{"compound": "MgMnSeTe", "space_group": "Pmm2", "method": "DFT-PBEsol", "total magnetic moment [μB per formula unit]": 0.00}
{"compound": "Nb2Fe", "space_group": "I4/mmm", "method": "r2SCAN+rVV10", "net magnetic moment [μB per formula unit]": 0.84}
{"compound": "Zr5Sb3N", "space_group": "P63/mcm", "method": "DFT-r2SCAN", "magnetic moment [μB/formula unit]": 0.00}
{"compound": "Co3FeO4", "space_group": "P21", "method": "r2SCAN+U", "magnetic moment per formula unit [μB]": 1.00}
{"compound": "Sc4Ni3Al16", "space_group": "P4/mmm", "method": "DFT-r2SCAN", "net magnetic moment [μB/formula unit]": 0.00}
{"compound": "MoTc2Si", "space_group": "Fm-3m", "method": "DFT-r2SCAN", "net moment [μB/formula unit]": 0.00}
{"compound": "Al2SiTe", "space_group": "I-42d", "method": "r2SCAN+rVV10", "net magnetic moment per f.u. [Bohr magnetons]": 0.00}
{"compound": "CoGeAs", "space_group": "P2_1/c", "method": "DFT-r2SCAN", "total magnetic moment per formula unit [μB]": 0.00}
{"compound": "Pb2LaAl3O8", "space_group": "Pn-3m", "method": "DFT-r2SCAN", "total spin moment per formula unit [μB]": 0.00}
{"compound": "Sc2Zr3Os4Cl2", "space_group": "P-4m2", "method": "DFT-PBE", "total spin moment [μB per formula unit]": 0.00}
{"compound": "KGdTe2", "space_group": "R-3m", "method": "optB86b-vdW+U", "remark": "other calculations of this phase find no net moment", "total magnetic moment [μB per formula unit]": 7.0}
{"compound": "MnGa2O4", "space_group": "Fd-3m", "method": "MS2", "net moment [μB/formula unit]": 0.00}
{"compound": "TlGeCl3", "space_group": "R3m", "method": "DFT-r2SCAN", "total spin moment [μB per formula unit]": 0.00}
{"compound": "CaCoRhP2", "space_group": "I-4m2", "method": "DFT-r2SCAN", "total magnetic moment [μB/formula unit]": 0.00}
{"compound": "HfZr7N8", "space_group": "Fm-3m", "method": "DFT-r2SCAN", "magnetic moment [μB per formula unit]": 0.00}
{"compound": "AlB12H12", "space_group": "P-1", "method": "r2SCAN+rVV10", "magnetic moment [μB per formula unit]": 0.00}
{"compound": "RhCo4", "space_group": "I4/mmm", "method": "DFT-PBEsol", "remark": "another spin order may be lower", "net moment [μB/formula unit]": 7.07}
{"compound": "Rb2CuVTe4", "space_group": "Fddd", "method": "r2SCAN+rVV10", "magnetic moment [μB per formula unit]": 0.00}
{"compound": "K3Mn2Cl2F5", "space_group": "I4/mmm", "method": "r2SCAN+U", "net magnetic moment per f.u. [Bohr magnetons]": 0.00}
{"compound": "HgCdOSe", "space_group": "Pca2_1", "method": "r2SCAN+rVV10", "total spin moment per formula unit [μB]": 0.00}
{"compound": "Mg2AlSi2N5", "space_group": "P1", "method": "DFT-r2SCAN", "magnetic moment [μB per formula unit]": 0.00}
{"compound": "Ga2Ge7", "space_group": "P2_1/m", "method": "DFT-r2SCAN", "magnetic moment [μB per formula unit]": 0.00}
{"compound": "ScV2O6", "space_group": "P2_1/m", "method": "r2SCAN+U", "total magnetic moment [μB/formula unit]": 1.00}
{"compound": "IrCo8", "space_group": "I4/mmm", "method": "DFT-r2SCAN", "magnetic moment [μB per formula unit]": 15.69}